Simulation summary

Q: What does DFT-r2SCAN give for IrGe13Si17P [Pm]?
A: The unit cell volume is 669.1 Å³ and the number of atoms in the cell is 32.

Task: estimate the DFT-PBE result for Tl2Te [C2/c].
Answer: cell volume V 4777 Å³, number of formula units Z 44 and volume per atom 36.19 Å³

Q: What does DFT-PBEsol give for pyrite-type RhSe2?
A: The unit cell volume is 214.8 Å³ and the number of formula units Z is 4.

Q: What does SevenNet-l3i5 (machine-learned potential) give for NiGaAs [P4/nmm]?
A: The unit cell volume (Z = 2) is 92.52 Å³.

Task: estimate the DFT-r2SCAN result for Pd3AgH4 [Fm-3m].
Answer: volume of the unit cell 630.4 Å³ and number of atoms in the cell 64

Task: estimate the r²SCAN+rVV10 result for Li5Yb2Bi2As [I4mm].
Answer: volume of the unit cell 417.0 Å³ and number of formula units Z 2

Task: estimate the SCAN result for antiperovskite La3PbC.
Answer: conventional cell volume (Z = 1) 142.8 Å³

Q: What does PET-MAD-S 1.6 (machine-learned potential) give for Mg3HgSTe3 [Pmm2]?
A: The volume of the conventional unit cell is 251.0 Å³, the number of formula units Z is 1 and the volume per atom is 31.37 Å³.

Q: What does WC give for Nb3Mo3PbGe [R3]?
A: The unit cell volume (hexagonal axes, Z = 3) is 405.6 Å³ and the volume per atom is 16.90 Å³.

Q: What does MACE-MPA-0 (machine-learned potential) give for Pb2SeTe [P3m1]?
A: The cell volume is 165.8 Å³ and the number of formula units Z is 1.

Task: estimate the rigid-ion Morse (force field) result for Nd2NiO4 [I4/mmm].
Answer: volume of the unit cell (14 atoms) 196.9 Å³

Task: estimate the PET-MAD-S 1.6 (machine-learned potential) result for Mg2Hg3SeTe4 [Imm2].
Answer: cell volume (20 atoms) 671.9 Å³

Q: What does AM05 give for BaLu2Se4 [Fd-3m]?
A: The conventional cell volume is 1804 Å³ and the number of formula units Z is 8.

Task: estimate the DFT-PBEsol result for KNaLiAs [R3m].
Answer: unit cell volume (hexagonal axes, 12 atoms) 309.0 Å³ and volume per atom 25.75 Å³

Task: estimate the r²SCANh result for LiMg2AlSe4 [Pmn2_1].
Answer: cell volume 396.5 Å³, number of atoms in the cell 16 and volume per atom 24.78 Å³

Task: estimate the r²SCAN+rVV10 result for Au6AlP3 [P-3].
Answer: volume of the conventional unit cell (Z = 2) 375.8 Å³ and volume per atom 18.79 Å³

Q: What does DFT-r2SCAN give for Ba2Pd3PtAs4 [P-4m2]?
A: The volume of the conventional unit cell (10 atoms) is 211.8 Å³ and the volume per atom is 21.18 Å³.

Task: estimate the DFT-r2SCAN result for TaNbO5 [Cm] (remark: doubtful: it relaxed to a cell whose proportions differ from the given one's by over 8%).
Answer: unit cell volume (14 atoms) 241.9 Å³ and volume per atom 17.28 Å³

Q: What does HSE06+D3 give for PdS2 [R-3m]?
A: The unit cell volume (hexagonal axes, 9 atoms) is 165.2 Å³.

Q: What does HISS+SOC give for Be2Cd2SeTe3 [Amm2]?
A: The cell volume V is 424.9 Å³, the number of atoms in the cell is 16 and the volume per atom is 26.56 Å³.

Task: estimate the DFT-r2SCAN result for Ta2NbAu [P4/mmm].
Answer: unit cell volume 71.00 Å³ and number of atoms in the cell 4

Task: estimate the DFT-HSE06 result for Rb4AuI2Cl [Cmmm].
Answer: cell volume V 752.3 Å³ and number of atoms in the cell 16

Task: estimate the r²SCAN+U result for Mn7O8 [P-42m].
Answer: unit cell volume 206.5 Å³ and number of atoms in the cell 15

Q: What does rSCAN give for Ta2AuSi [P4/mmm]?
A: The cell volume (4 atoms) is 64.75 Å³.